1. CuHfRuSi2 (I-4m2): r2SCAN (remark: without LO-TO splitting) ω_max(Γ) 531 1/cm
2. CuPt6Sb (Fm-3m): SG4 (remark: without LO-TO splitting) ω_max(Γ) 203 1/cm
3. Cu2Ga2Se3Te (C2), applied [100]–[010] shear of +3.6%: HSE06 (remark: without LO-TO splitting) ω_max(Γ) 245 1/cm
4. F6INa (R-3): r2SCAN+D3(BJ)-ATM (remark: without LO-TO splitting) ω_max(Γ) 573 1/cm
5. Ba2OS (R-3m): r2SCAN (remark: without LO-TO splitting) ω_max(Γ) 296 1/cm
6. CdCl2H2O2Pb (P3m1): WC (remark: without LO-TO splitting) ω_max(Γ) 3448 1/cm
7. TiRuAl (P-62m): MACE-MPA-0 (machine-learned potential) (remark: without LO-TO splitting) ω_max(Γ) 294 1/cm
8. Bi2O7Ta2 (Fd-3m): PET-OMat-S (machine-learned potential) (remark: without LO-TO splitting) ω_max(Γ) 732 1/cm